First-principles data

- magnesium tin nitride (R3m, no. 160): WC cell volume (hexagonal axes, 12 atoms) 169.6 Å³